Computed values

Task: estimate the r2SCAN result for TiCrRh$_{6}$ in P4/mmm, No. 123.
Answer: magnetic moment 0.00 μB/formula unit

Q: What does PBEsol give for Zr6As2O in C2/m?
A: The magnetic moment is 0.00 μB/formula unit.

Q: What does r2SCAN+rVV10 give for Ni3Sb2Te2 in Cm?
A: The total spin moment is 0.00 μB/formula unit.

Q: What does r2SCAN give for semi-Heusler copper manganese antimonide?
A: The magnetic moment is 0.00 μB per formula unit.

Task: estimate the r2SCAN result for Mn$_{2}$Co$_{13}$Be$_{3}$Si$_{2}$ in I4/mmm, No. 139.
Answer: total magnetic moment 24.90 μB/formula unit

Q: What does r2SCAN give for Zr$_{3}$Ru$_{5}$Si$_{2}$ in P4/mbm, No. 127?
A: The magnetic moment is 0.00 μB/formula unit.

Q: What does r2SCAN give for Sc$_{3}$HfTe$_{4}$ in P-3m1, No. 164?
A: The M$_{tot}$ is 0.00 μB per formula unit.

Task: estimate the r2SCAN result for Lu$_{2}$Ni$_{2}$I in P6$_{3}$/mmc, No. 194.
Answer: total spin moment 0.00 μB per formula unit

Q: What does LDA give for CrCo$_{3}$ in Pmmm, No. 47 (remark: another spin order may be lower)?
A: The net moment per formula unit is 1.84 μB.

Task: estimate the HSE06 result for V$_{4}$SiTe$_{8}$ in F-43m, No. 216.
Answer: total magnetic moment per formula unit 7.90 μB

Q: What does r2SCAN give for AgCo$_{2}$AsO$_{4}$ in Pmn2$_{1}$, No. 31?
A: The magnetic moment per formula unit is 0.00 μB.

Q: What does r2SCAN+D4 give for Li$_{4}$BiS$_{2}$Br$_{3}$ in P3m1, No. 156?
A: The net moment per formula unit is 0.00 μB.

Task: estimate the r2SCAN+rVV10 result for Rb$_{2}$ReF$_{6}$ in Fm-3m, No. 225.
Answer: M$_{tot}$ 0.00 μB per formula unit

Q: What does r2SCAN give for Rb$_{2}$CrVF$_{10}$ in Pmc2$_{1}$, No. 26?
A: The magnetic moment per formula unit is 0.00 μB.

Q: What does r2SCAN+rVV10 give for MoCo$_{5}$ in P-62m, No. 189 (remark: doubtful)?
A: The magnetic moment is 6.52 μB/formula unit.

Q: What does r2SCAN+U give for cubic YMn3Al4O12 in Im-3, no. 204?
A: The total spin moment is 0.00 μB per formula unit.

Task: estimate the PBEsol result for Fe$_{3}$ZnC in Pm-3m, No. 221.
Answer: total magnetic moment per formula unit 4.07 μB

Task: estimate the PW91 result for PdFe$_{2}$ in I4/mmm, No. 139.
Answer: total spin moment 5.81 μB/formula unit

Task: estimate the r2SCAN result for Fe$_{3}$Cu$_{3}$Sb$_{2}$As in P-6, No. 174 (remark: not the ground state).
Answer: net magnetic moment 9.11 μB/formula unit

Task: estimate the r2SCAN result for MnCoAl5 in P4/mmm.
Answer: magnetic moment 3.49 μB/formula unit

Q: What does LDA give for Na$_{3}$Li$_{3}$ZnNi$_{2}$O$_{6}$ in P31m, No. 157 (remark: another spin order may be lower)?
A: The total magnetic moment per formula unit is 4.00 μB.

Task: estimate the r2SCAN result for LiGa$_{3}$ in P6$_{3}$/mmc, No. 194.
Answer: net moment per formula unit 0.00 μB

Task: estimate the PBEsol result for LiMgPdSn-type CrFeCoGe (remark: another spin order may be lower).
Answer: total magnetic moment 3.00 μB per formula unit

Q: What does r2SCAN give for K$_{3}$GdV$_{2}$O$_{8}$ in P2$_{1}$/m, No. 11?
A: The magnetic moment per formula unit is 7.0 μB.